Simulation summary

TaTiSi2As2 (P4mm) by optB88-vdW → unit cell volume (6 atoms) 97.93 Å³